Q: What does r2SCAN give for orthorhombic CaO$_{3}$PdSr in Imm2?
A: The field gradient Vzz (Sr) is 3.13 ×10²¹ V/m², the field gradient's asymmetry (Sr) is 0.05, the quadrupole coupling size (Sr) is 23.1 MHz, the highest NQR line (Sr) is 3.85 MHz, the field gradient Vzz (Ca) is 1.74 ×10²¹ V/m² and the field gradient's asymmetry (Ca) is 0.80.

Q: What does r2SCAN give for hexagonal AlAu$_{2}$Y in P6$_{3}$/mmc?
A: The states at the Fermi level per eV per atom of its element (Y 4d) is 0.75, the states at the Fermi level per eV per atom of its element (Au 5d) is 0.13 and the states at the Fermi level per eV per atom of its element (Al 3p) is 0.59.